Simulation summary

We ran r²SCAN on AgBaGe₂ in Cmcm, #63 and found that its electronic density of states at the Fermi level N(EF) is 0.37 per eV per atom.